DFT results

We ran DFT-r2SCAN on ScW (#13) (remark: the magnetic order is undecided) and found that its magnetization M is 0.00 μB/atom.

When Hf on Ba's site in BaHf2O5 (C2/m) (site 4i at 0.15 0 0.5, in the growth that favours it most) is calculated with r2SCAN with HSE06 band edges (remark: further charges may be stable), the formation energy for E_F in the middle of the band gap is -2.04 eV.

When CaLa3Zn4 (P4/mmm) is calculated with DFT-r2SCAN, the shortest Ca–Zn distance is 3.21 Å and the shortest La–Zn distance is 3.21 Å.

We ran DFT-r2SCAN on CaGaAlSe2S2 (P21) (-1.6% biaxial strain in the (010) plane) and found that its strain energy per atom is 4.593 meV/atom and its direction-averaged in-plane stress σ_ip (positive for tension) is -1.911 GPa.

When Li2VF6 (P42/mnm) is calculated with r2SCAN+U shifted to the HSE06 gap, the long-wavelength refractive index is 1.57, the high-frequency dielectric constant is 2.47, the refractive index n (λ = 589 nm) is 1.59, the static electronic birefringence is 0.005, the birefringence Δn at 589 nm is 0.004 and the V-number is 42.

We ran r2SCAN+rVV10 on bilayer CdPSe3 (remark: this method failed a lab check: work of separation) and found that its work of separation is 0.25 J m-2.

When a Co_{Ca} center in Au₂CaO₄ (#88) is calculated with r2SCAN with HSE06 band edges, the number of unpaired electrons in the +1 charge state is 4 and the number of unpaired electrons in the 0 charge state is 3.

When magnesium telluride (112̄0) on top of lead metaantimonate (101̄2) is calculated with r2SCAN+rVV10 with HSE06 band edges, the valence band step from the substrate to the film is 1.64 eV and the conduction band step from the substrate to the film is 1.54 eV.